formula & space group & method & result \\
\hline
K2MoBrCl6 & P1 & r2SCAN+U+rVV10 & energy above hull 147 meV/atom; density 2.45 g/cm³ \\
tetragonal Rb$_{3}$RuOF$_{5}$ & I4mm & DFT-r2SCAN & energy above hull 36 meV/atom; cohesive energy 4.04 eV/atom; density 4.06 g/cm³ \\